First-principles data

1. AlMnPt2 (I4/mmm): r2SCAN meta-GGA volume of the unit cell 116.1 Å³, number of atoms in the cell 8
2. scandium chromite (ScCrO3) (R-3): HSE06 hybrid DFT cell volume (hexagonal axes, Z = 6) 318.9 Å³
3. Hg4S2SeTe (Amm2): DFT (PBEsol) conventional cell volume (16 atoms) 454.4 Å³
4. PbSnSSe (P-6m2): r2SCAN+rVV10 conventional cell volume 284.5 Å³, number of formula units Z 2, volume per atom 35.56 Å³
5. Ba2SiTeS3 (P21/m): HSEsol cell volume (14 atoms) 408.8 Å³
6. Ni4YSi (Cmmm): PET-OMat-S (machine-learned potential) unit cell volume 162.8 Å³, number of formula units Z 2
7. BiScO3 (Cm): DFT (PBE) unit-cell volume (20 atoms) 289.3 Å³
8. Be4SiN4 (Pnnm): HSE06 hybrid DFT unit cell volume (Z = 4) 267.1 Å³
9. Pt3CuAl2 (P4/mmm): HSE06 hybrid DFT unit cell volume (6 atoms) 84.02 Å³
10. PbFe3Mn2 (I41/amd): r2SCAN meta-GGA unit-cell volume (24 atoms) 358.1 Å³, volume per atom 14.92 Å³
11. Sn2ThO6 (P-31m): SevenNet-0 (machine-learned potential) unit-cell volume 128.7 Å³, number of atoms in the cell 9, volume per atom 14.29 Å³
12. Ge2Ga2Te5 (P-3m1): rVV10 cell volume 256.9 Å³, number of formula units Z 1, volume per atom 28.54 Å³
13. NaCl-type gallium monoarsenide: DFT (PBEsol) cell volume (8 atoms) 149.5 Å³
14. Hf3VO8 (Immm): DFT (PBEsol) cell volume 282.8 Å³, number of formula units Z 2
15. FeZnBi2Te5 (P-1): r2SCAN+rVV10 unit cell volume (18 atoms) 586.6 Å³
16. PdCo5 (P4/mmm): r2SCAN meta-GGA unit cell volume 70.44 Å³, number of formula units Z 1